Calculated properties

HSE06 + SOC gives electron transport in alpha-CaZn2(PO4)2 a Seebeck coefficient at 300 K (doping 1e+18 per cm³) of -408 μV/K, a Seebeck coefficient at 300 K (doping 1e+19 per cm³) of -217 μV/K and a Seebeck coefficient at 300 K (doping 1e+20 per cm³) of -71 μV/K.